First-principles data

Crystal; Symmetry; Functional; Result
HgFeO3; No. 11; HSE06; "sizes of the largest moments within atomic spheres (Fe) 3.51 μB; sizes of the largest moments within atomic spheres (O) 0.13 μB"
KRu(SO4)2; No. 12; HSE06; sizes of the largest moments within atomic spheres (Ru) 0.65 μB
β-Cu5O2(SeO3)2Cl2; -; HSE06; "sizes of the largest moments within atomic spheres (Cu) 0.73 μB; sizes of the largest moments within atomic spheres (O) 0.20 μB"
Cs2TiF7; No. 15; HSE06; sizes of the largest moments within atomic spheres (F) 0.50 μB
SrMnNpO5; No. 2; HSE06; "sizes of the largest moments within atomic spheres (Mn) 3.96 μB; sizes of the largest moments within atomic spheres (Np) 1.19 μB"
AgMgRuF6; P-31c; HSE06; sizes of the largest moments within atomic spheres (Ru) 0.67 μB
NiTeSe2; R-3m; HSE06; sizes of the largest moments within atomic spheres (Ni) 1.16 μB
CaAg2F5; Pbcn; HSE06; "sizes of the largest moments within atomic spheres (Ag) 0.32 μB; sizes of the largest moments within atomic spheres (F) 0.13 μB"
LiFe2F6; P42/mnm; HSE06; "sizes of the largest moments within atomic spheres (Fe) 3.84 μB; sizes of the largest moments within atomic spheres (F) 0.11 μB"
NaCaRuCl6; P-31c; HSE06; sizes of the largest moments within atomic spheres (Ru) 0.77 μB
CoRu2O6; Cmmm; HSE06; "sizes of the largest moments within atomic spheres (Co) 2.56 μB; sizes of the largest moments within atomic spheres (Ru) 1.48 μB; sizes of the largest moments within atomic spheres (O) 0.14 μB"
RbLiBiF6; No. 163; HSE06; "sizes of the largest moments within atomic spheres (Bi) 0.15 μB; sizes of the largest moments within atomic spheres (F) 0.12 μB"